* Na2MnHf2Se6 in C2/m, monoclinic: r2SCAN+rVV10 magnitude of the Mn quadrupole coupling constant 6.09 MHz, Mn NQR frequency ν_NQR (highest line) 1.81 MHz, electric field gradient Vzz at Hf -2.76 ×10²¹ V/m², asymmetry parameter of the electric field gradient at Hf 0.33, magnitude of the Hf quadrupole coupling constant 225 MHz, Hf NQR frequency ν_NQR (highest line) 47.6 MHz
* Co3GeTe4 in I-42m, tetragonal: r2SCAN calculated density 5.878 g/cm^3, avg. NN distance rNN 2.579 Å, a-axis length 5.996 Å, lattice constant c 11.94 Å, mean Co-site bond distance (CN = 4) 2.564 Å
* KCuO in I4/mmm, +3% biaxial strain in the (001) plane: PBEsol min. optical phonon freq. at Γ (imag. as negative) 64.33 cm⁻¹
* Ti3Ni2Ga4 in C2/m, monoclinic: r2SCAN heat of formation -0.53 eV atom⁻¹
* La2Rh4AuGe3 in P-4m2: r2SCAN density of electronic states at εF 0.49 per eV per atom
* HgCr2O7 in P32, trigonal: r2SCAN+rVV10 energy above the convex hull 13 meV per atom, E_coh per atom 4.30 eV atom⁻¹, calculated density 5.05 g/cm^3, spin-orbit-corrected formation energy per atom -1.478 eV atom⁻¹
* niobium sesquioxide in C2/c, monoclinic: r2SCAN calculated density 6.87 g/cm^3, energy relative to the most stable decomposition products 40 meV per atom, E_coh per atom 6.80 eV atom⁻¹, DOS at EF 0.22 per eV per atom
* PdAu2F8 in P21/c, monoclinic: r2SCAN largest sphere-integrated spin magnetic moment 1.38 μ_B, average spin splitting in the highest 1 eV of occupied states 0.008 eV, avg. spin splitting (CBM to CBM + 1 eV) 0.020 eV, relative energy of the lowest-lying non-altermagnetic spin structure (lowest altermagnet taken as zero) 1.2 meV per magnetic atom